formula, space group, functional, remark, result
HfZrSnN, P-6m2, LAK, -, unit cell volume 140.0 Å³; number of atoms in the cell 8; volume per atom 17.50 Å³
GeSbTe, "Pnna, #52", rVV10, -, unit cell volume (24 atoms) 805.9 Å³
L10 NiPd, -, DFT (PBEsol), -, unit cell volume 25.24 Å³; number of formula units Z 1
Sc3In2AlN6, "P3m1, #156", DFT (PBEsol), -, unit cell volume 134.1 Å³; number of formula units Z 1
PtRhCuAl, "P4_2/mmc, #131", HSE06 hybrid DFT, -, unit cell volume (Z = 2) 106.3 Å³
AuAgSn4, P4/mmm, WC, -, unit cell volume (Z = 1) 151.9 Å³
Pt5GaAl2, "Pbam, #55", r2SCAN meta-GGA, -, unit cell volume 234.1 Å³; number of formula units Z 2
La2InFeO6, "R-3, #148", r2SCAN meta-GGA, not the ground state, unit cell volume (hexagonal axes) 393.6 Å³; number of formula units Z 3; volume per atom 13.12 Å³
Mg2Zn3S2O3, "P1, #1", HSE06 hybrid DFT, -, unit cell volume (10 atoms) 149.0 Å³; volume per atom 14.90 Å³
ScIn2Te2S2, "Cm, #8", HSE06 hybrid DFT, -, unit cell volume 383.4 Å³; number of atoms in the cell 14
HfTaN2, "P-6m2, #187", PET-OMat-S (machine-learned potential), -, unit cell volume (4 atoms) 44.55 Å³; volume per atom 11.14 Å³
TiNbSiC, "P-6m2, #187", MS2, -, unit cell volume 106.1 Å³; number of formula units Z 2
Li2BeSn, "F-43m, #216", r2SCAN meta-GGA, -, unit cell volume (Z = 4) 235.9 Å³; volume per atom 14.74 Å³
PdPt3, Pm-3m, WC, -, unit cell volume (4 atoms) 59.96 Å³
Cu3Al2, R-3m, r2SCAN meta-GGA, -, unit cell volume (hexagonal axes) 188.8 Å³; number of atoms in the cell 15; volume per atom 12.59 Å³
Ta5Nb4Ru, "P4/mmm, #123", PET-MAD-S 1.6 (machine-learned potential), -, unit cell volume (Z = 1) 176.0 Å³
Hf3ZrBi2As2, P3m1, r2SCAN+SOC, -, unit cell volume 180.3 Å³; number of formula units Z 1; volume per atom 22.53 Å³
CrWN2, "P-3m1, #164", SCAN, doubtful, unit cell volume 36.33 Å³; number of formula units Z 1
AgCuIn2, Amm2, r2SCAN meta-GGA, -, unit cell volume 153.8 Å³; number of formula units Z 2
Zn4S3Te, Cm, Stillinger-Weber (force field), -, unit cell volume 355.2 Å³; number of formula units Z 2
Cu4Zn2SiGeS4Te4, "Amm2, #38", DFT (PBEsol), -, unit cell volume 700.5 Å³; number of formula units Z 2; volume per atom 21.89 Å³
Sc2SnC, P63/mmc, r2SCAN+rVV10, -, unit cell volume (Z = 2) 144.8 Å³; volume per atom 18.10 Å³
In3P2As, "P-4m2, #115", PET-OMat-S (machine-learned potential), -, unit cell volume (Z = 2) 329.8 Å³
BaAl4S7, "Pmn2_1, #31", r2SCAN meta-GGA, -, unit cell volume 552.2 Å³; number of atoms in the cell 24